Q: What does r2SCAN+rVV10 give for interstitial S in MgHg3Te4 in P-43m?
A: The binding energy (BE) of one additional S atom is -0.68 eV, the ΔV on adding one S atom is 3.9 Å3 and the change in total magnetic moment of the cell on adding one S atom is 0.00 μ_B.